Simulation summary

Calculations on Ti2IrB2 [#127] with r2SCAN meta-GGA yield a second-order elastic constant C11 of 577 GPa, a second-order elastic constant C12 of 101 GPa, a second-order elastic constant C13 of 149 GPa, a second-order elastic constant C33 of 411 GPa, a second-order elastic constant C44 of 197 GPa and a second-order elastic constant C66 of 206 GPa.

Calculations on V5MoRu4 [#123] with r2SCAN meta-GGA yield a second-order elastic constant C11 of 403 GPa, a second-order elastic constant C12 of 175 GPa, a second-order elastic constant C13 of 176 GPa, a second-order elastic constant C33 of 399 GPa, a second-order elastic constant C44 of 97.3 GPa and a second-order elastic constant C66 of 97.0 GPa.

Calculations on C10H8N4O2 [#2] with r2SCAN+rVV10 yield a second-order elastic constant C24 of 0.9 GPa, a second-order elastic constant C25 of -0.2 GPa, a second-order elastic constant C26 of -5.7 GPa, a second-order elastic constant C34 of -1.2 GPa, a second-order elastic constant C35 of 2.4 GPa and a second-order elastic constant C36 of 0.0 GPa.

With r2SCAN meta-GGA, we obtain for KNiPaS3 [Cmcm] a second-order elastic constant C11 of 118 GPa, a second-order elastic constant C12 of 22.4 GPa, a second-order elastic constant C13 of 10.9 GPa, a second-order elastic constant C22 of 43.7 GPa, a second-order elastic constant C23 of 22.5 GPa and a second-order elastic constant C33 of 152 GPa.

With r2SCAN meta-GGA, we obtain for ScMgAgIn [#216] a second-order elastic constant C11 of 88.9 GPa, a second-order elastic constant C12 of 63.3 GPa and a second-order elastic constant C44 of 55.0 GPa.

Calculations on barium cuprate [#152] with r2SCAN meta-GGA yield a second-order elastic constant C11 of 123 GPa, a second-order elastic constant C12 of 71.4 GPa, a second-order elastic constant C13 of 68.3 GPa, a second-order elastic constant C33 of 129 GPa, a second-order elastic constant C44 of 27.6 GPa and a second-order elastic constant C14 of -6.4 GPa.

With r2SCAN+rVV10, we obtain for TiSn2Se6 [#12] a second-order elastic constant C46 of 14.0 GPa.

Calculations on Na4GeSe4·14H2O [#5] with r2SCAN+rVV10 yield a second-order elastic constant C46 of -0.2 GPa.

With r2SCAN meta-GGA, we obtain for In7Ga2Sn2 [#12] (remark: elastically unstable) a second-order elastic constant C44 of -3.2 GPa, a second-order elastic constant C55 of 6.7 GPa, a second-order elastic constant C66 of 1.9 GPa, a second-order elastic constant C15 of 2.4 GPa, a second-order elastic constant C25 of 9.1 GPa and a second-order elastic constant C35 of -1.8 GPa.

With r2SCAN meta-GGA, we obtain for barium monogermanide [#63] a second-order elastic constant C44 of 11.6 GPa, a second-order elastic constant C55 of 40.9 GPa and a second-order elastic constant C66 of 16.5 GPa.

With r2SCAN meta-GGA, we obtain for Ti6In2O [#12] a second-order elastic constant C46 of -21.7 GPa.

Calculations on Sc2ZrTiN4 [#10] with r2SCAN meta-GGA yield a second-order elastic constant C11 of 487 GPa, a second-order elastic constant C12 of 119 GPa, a second-order elastic constant C13 of 125 GPa, a second-order elastic constant C22 of 484 GPa, a second-order elastic constant C23 of 125 GPa and a second-order elastic constant C33 of 476 GPa.

With r2SCAN meta-GGA, we obtain for TaW2 [#139] a second-order elastic constant C11 of 480 GPa, a second-order elastic constant C12 of 182 GPa, a second-order elastic constant C13 of 186 GPa, a second-order elastic constant C33 of 450 GPa, a second-order elastic constant C44 of 120 GPa and a second-order elastic constant C66 of 120 GPa.

Calculations on PdAs4 [P21/c] with r2SCAN meta-GGA yield a second-order elastic constant C11 of 138 GPa, a second-order elastic constant C12 of 65.6 GPa, a second-order elastic constant C13 of 61.2 GPa, a second-order elastic constant C22 of 125 GPa, a second-order elastic constant C23 of 60.1 GPa and a second-order elastic constant C33 of 97.6 GPa.

With r2SCAN meta-GGA, we obtain for LaBiV2O8 [I-4m2] a second-order elastic constant C11 of 194 GPa, a second-order elastic constant C12 of 44.9 GPa, a second-order elastic constant C13 of 84.2 GPa, a second-order elastic constant C33 of 288 GPa, a second-order elastic constant C44 of 33.9 GPa and a second-order elastic constant C66 of 7.7 GPa.

Calculations on ScTiIrZn [F-43m] with r2SCAN meta-GGA yield a second-order elastic constant C11 of 201 GPa, a second-order elastic constant C12 of 121 GPa and a second-order elastic constant C44 of 53.9 GPa.

Calculations on CrSbO5 [#15] with r2SCAN+U yield a second-order elastic constant C44 of 11.7 GPa, a second-order elastic constant C55 of 77.1 GPa, a second-order elastic constant C66 of 38.3 GPa, a second-order elastic constant C15 of 17.6 GPa, a second-order elastic constant C25 of 35.3 GPa and a second-order elastic constant C35 of -21.3 GPa.

Calculations on Ca5Zn2 [#15] with r2SCAN meta-GGA yield a second-order elastic constant C46 of 1.3 GPa.

Calculations on LiCa2ReN4 [#11] with r2SCAN meta-GGA yield a second-order elastic constant C11 of 224 GPa, a second-order elastic constant C12 of 42.2 GPa, a second-order elastic constant C13 of 61.2 GPa, a second-order elastic constant C22 of 171 GPa, a second-order elastic constant C23 of 43.5 GPa and a second-order elastic constant C33 of 185 GPa.

With r2SCAN meta-GGA, we obtain for Ca2RhPdN [P4/mmm] a second-order elastic constant C11 of 128 GPa, a second-order elastic constant C12 of 25.6 GPa, a second-order elastic constant C13 of 56.2 GPa, a second-order elastic constant C33 of 358 GPa, a second-order elastic constant C44 of 28.0 GPa and a second-order elastic constant C66 of 10.6 GPa.

Calculations on Na2Sn2S3 [#8] with r2SCAN+rVV10 yield a second-order elastic constant C46 of -6.1 GPa.

Calculations on Bi2FeGaO6 [P1] with r2SCAN+U yield a second-order elastic constant C44 of 43.1 GPa, a second-order elastic constant C55 of 76.6 GPa, a second-order elastic constant C66 of 61.0 GPa, a second-order elastic constant C14 of -12.3 GPa, a second-order elastic constant C15 of -14.4 GPa and a second-order elastic constant C16 of -12.3 GPa.

With r2SCAN meta-GGA, we obtain for Ti2NiPtSn2 [#6] a second-order elastic constant C11 of 234 GPa, a second-order elastic constant C12 of 99.2 GPa, a second-order elastic constant C13 of 95.6 GPa, a second-order elastic constant C22 of 231 GPa, a second-order elastic constant C23 of 94.5 GPa and a second-order elastic constant C33 of 239 GPa.

Calculations on Rb2LiPO4 [#36] with r2SCAN meta-GGA yield a second-order elastic constant C44 of 10.3 GPa, a second-order elastic constant C55 of 10.2 GPa and a second-order elastic constant C66 of 10.0 GPa.